Formula, Space group, Functional, DOS near EF (about ±0.2 eV) [states/eV per atom]
rhombohedral LiIr2AgO6, No. 146, LAK, 0.619